We ran r2SCAN+U on MnP4O11 [P21/c] and found that its AFM ordering temperature (TN) is 0.52 K, its mean-field estimate of the ordering temperature is 1.8 K, its TCW is -1.8 K, its magnon band width is 0.19 meV and its highest magnon speed is 0.17 km s⁻¹. When Eu2Ge [Pnma] is calculated with HSE06, the calculated band-gap energy is 0.0 eV.